Calculated properties

Within DFT-PBEsol, cubic LiLu4AlSe8 (space group F-43m, No. 216) (+2.4% biaxial strain in the (110) plane, other dimensions held) is found to have a reciprocal of the direction-averaged inverse hole effective mass of 0.386 m0, a strain energy of 10.65 meV per atom and a mean biaxial stress (tension positive) of 2.705 GPa.

Within DFT-PBEsol, GeSi9 (space group I-4) is found to have a reciprocal of the direction-averaged inverse hole effective mass of 0.210 m0.

rorisite (CaFCl) (space group P4/nmm, No. 129) was studied in DFT-PBEsol (remark: doubtful), where its reciprocal of the direction-averaged inverse hole effective mass equals 1.467 m0.

Within mBJ+SOC, GeSiC2 (space group P-4m2) (+1% uniaxial strain along [001]) is found to have a reciprocal of the direction-averaged inverse hole effective mass of 0.440 m0.

Within GLLB-SC, fluorite-type PbF2 (remark: doubtful) is found to have a reciprocal of the direction-averaged inverse hole effective mass of 6.088 m0.

K2TaNbO6 (space group Pm) (-1.5% biaxial strain in the (001) plane) was studied in DFT-PBEsol (remark: doubtful), where its reciprocal of the direction-averaged inverse hole effective mass equals 1.458 m0.

Within DFT (LDA), tetragonal Sc3AlN4 (space group I4/mmm, No. 139) (+1% biaxial strain in the (001) plane) (remark: doubtful: the gap is so narrow that the bands may be inverted) is found to have a reciprocal of the direction-averaged inverse hole effective mass of 0.329 m0.

TiSiC2 (space group P-4m2) was studied in DFT-PBEsol, where its reciprocal of the direction-averaged inverse hole effective mass equals 1.182 m0, its polycrystalline shear modulus in the Voigt-Reuss-Hill approximation equals 57.25 GPa, its VRH-averaged elastic modulus E equals 156.0 GPa, its elastic stiffness coefficient c11 equals 357.8 GPa and its elastic stiffness coefficient c12 equals 67.35 GPa.